Calculated properties

DFT-r2SCAN gives Sc₂InYN₄ in P2/m a unit cell volume (Z = 1) of 100.6 Å³ and a volume per atom of 12.58 Å³.